Simulation summary

orthorhombic BaNb2O6 (001) (space group No. 51), top layer 2 O, then Nb2O2, from the bulk band edges / HSE06 hybrid DFT / surface EA 4.21 eV
rhombohedral K2Sc2Se3 (space group No. 166) / r2SCAN meta-GGA / E_f -1.57 eV/atom